Calculated properties

Q: What does hybrid DFT (HSE06) give for Sc6HfTi3N8 (Cm, no. 8)?
A: The unit cell volume (36 atoms) is 431.7 Å³ and the volume per atom is 11.99 Å³.